According to r2SCAN+rVV10, Ti₂TaS₆ (#12) has a mean distance from the Ti site to its 6 nearest neighbours of 2.430 Å.